Calculated properties

Rb2K3BaBr6 (C2/m) / r2SCAN+rVV10 / ΔE_f -1.91 eV per atom
Al2SiTe (I-42d, tetragonal) / HSE06+D3 / ΔE_f -0.13 eV per atom
Ba2PtAgN (P4/mmm, tetragonal) / SOGGA / ΔE_f -0.49 eV per atom
Y2NiPd (Pmc2_1, orthorhombic) / r²SCAN / ΔE_f -0.63 eV per atom
tetradymite-type Sb2Te2Se / rev-vdW-DF2 / ΔE_f -0.18 eV per atom
Li4Zn2F9 (P-3c1, trigonal) / r²SCAN / ΔE_f -2.70 eV per atom
Ca2AgAu4Sn3 (P-4m2, tetragonal) / r²SCAN / ΔE_f -0.47 eV per atom
CuAl4Si (R-3m, rhombohedral) / LDA (remark: doubtful: it includes the strain energy of another functional's geometry) / ΔE_f -0.07 eV per atom
SnAsSe (Pnna, orthorhombic) / rVV10 / ΔE_f -0.17 eV per atom
Lu2InS (R-3m, rhombohedral) / r2SCAN+rVV10 / ΔE_f -1.36 eV per atom
rutile (TiO2), spin polarisation off / r²SCAN / ΔE_f -3.30 eV per atom [experimental value: TiO2 (rutile, P42/mnm): formation enthalpy = -944 kJ/mol (298 K)]
Y2Co2RhGe (C2/m) / PET-OMat-S (machine-learned potential) / ΔE_f -0.55 eV per atom
ScMg2Ni (Cmcm) / r²SCAN / ΔE_f -0.17 eV per atom
ZrInZn2 (I-4m2, tetragonal) / rev-vdW-DF2 / ΔE_f -0.09 eV per atom
VCl3 (R-3, rhombohedral) / PBE / ΔE_f -1.30 eV per atom [experimental value: formation enthalpy = -573 kJ/mol (298 K)]
ZrCoGe (P4/nmm, tetragonal) / r²SCAN / ΔE_f -0.66 eV per atom